Calculated properties

trigonal PbY6Ge2S14 in P3 | r2SCAN | total magnetic moment per formula unit 0.00 μB
orthorhombic CaRhIn2 in Pnma | r2SCAN | magnetic moment 0.00 μB/formula unit
Y2Mn2O7 in Fd-3m | r2SCAN | total magnetic moment 6.00 μB per formula unit
tetragonal Ti2CrIr2NiGa2 in P-4m2 | PBEsol | net magnetic moment 1.01 μB per formula unit